r²SCAN predicts that Sc3Zn on amorphous ZrO2 (remark: a learned potential made the glass; this method failed a lab check: effective work function on HfO₂) has an effective work function of 3.58 eV. r²SCAN with HSE06 band edges gives an indium substitutional on germanium (In_Ge) in Al6Ge5 (#167) (12c site at fractional coordinates (0, 0, 0.14), growth optimized for forming this defect) a formation energy with Fermi level at valence band top (charge 0) of 1.32 eV and a formation energy with Fermi level at valence band top (charge -1) of 1.33 eV. r²SCAN+U+rVV10 predicts that V6O5F19 (#1) has an electrons per atom (filled shells, V 3d) of 2.7, a band centre from the valence band top (filled shells, V 3d) of -4.66 eV, an electrons per atom (filled shells, O 2p) of 4.5, a band centre from the valence band top (filled shells, O 2p) of -3.34 eV, an electrons per atom (filled shells, F 2p) of 5.5 and a band centre from the valence band top (filled shells, F 2p) of -3.84 eV. r²SCAN+rVV10 gives La6Sb2AsSe3 (#12) a volume of 30.6 Å³ per atom. r²SCAN+rVV10 gives Ag2Pt3S4 (P21/c) a density of 9.50 g/cm³ and a cohesive energy of 4.48 eV/atom. linear response in r²SCAN predicts that Nb2LuB4 (#71) has an electron-phonon coupling λ in r2SCAN of 0.26. r²SCAN predicts that Ir9V2Ti (#123) has a plasma frequency of 4.57 eV, a rms Fermi velocity of 4.94 ×10⁵ m/s, a resistivity times mean free path of 12.8 ×10⁻¹⁶ Ω m², a lowest plasma frequency of 3.77 eV, a highest plasma frequency of 4.93 eV and a resistivity times mean free path along best axis of 11.1 ×10⁻¹⁶ Ω m². r²SCAN-L gives Au5Pd3Pt4 (#8) a formation energy of -0.03 eV per atom. r²SCAN+rVV10 predicts that a-Si9Ge7Te62Se22 (remark: a learned potential made the glass) has a density of 5.01 g/cm³. DD-RSH-CAM predicts that a hydrogen interstitial defect (H_i) in ZrHf3O8 (#2) has a transition level above valence band (+1/-1) of 4.71 eV and a transition level below conduction band (+1/-1) of 1.86 eV. MACE-MPA-0 (machine-learned potential) predicts that BaZn3O4 (Cmmm) (remark: without LO-TO splitting) has a highest zone-center phonon of 565 cm⁻¹. r²SCAN with HSE06 band edges predicts that a vanadium-site vacancy (v_V) in RuVAs (#216) (at the chemical potential limit most favorable to the defect) has a formation energy with Fermi level in mid gap of 1.19 eV.